r2SCAN meta-GGA run on AlCu4La2Si3 [P-4m2, No. 115] finished: plasma frequency ωp = 4.59 eV, Fermi velocity vF (rms) = 6.43 ×10⁵ m/s, product of electrical resistivity ρ and carrier mean free path λ = 15.5 ×10⁻¹⁶ Ω m², minimum plasma energy ħω_p = 3.64 eV, maximum plasma frequency = 5.00 eV, product of bulk resistivity and mean free path (ρ0λ) along the optimal axis = 13.0 ×10⁻¹⁶ Ω m²
r2SCAN meta-GGA run on NaLi2LuF6 [R3] finished: density ρ = 4.58 g/cm3, E_hull (compound itself excluded from the hull) = 95 meV atom⁻¹, atomisation energy per atom = 4.93 eV per atom
r2SCAN meta-GGA run on Ga6Pd5 [Immm, No. 71] finished: interband part of Im ε(ω) at a photon energy of 0.5 eV = 94, interband part of Im ε(ω) at a photon energy of 0.75 eV = 72, interband part of Im ε(ω) at a photon energy of 1 eV = 43, interband part of Im ε(ω) at a photon energy of 1.25 eV = 29, interband part of Im ε(ω) at a photon energy of 1.5 eV = 22, interband part of Im ε(ω) at a photon energy of 2 eV = 15
r2SCAN meta-GGA run on SnCu5Ce [Pnma, No. 62] finished: average atomic basin volume of cerium from Bader analysis = 19.6 Å³, average atomic basin volume of copper from Bader analysis = 13.8 Å³, average atomic basin volume of tin from Bader analysis = 21.8 Å³